According to GGA-PBE, AlN in F-43m has a conventional cell volume of 85.36 Å³, a number of formula units Z of 4 and a volume per atom of 10.67 Å³.
At the r²SCAN level, Mo₂B₂O₉ in Pm, #6 shows a conventional cell volume (26 atoms) of 330.7 Å³.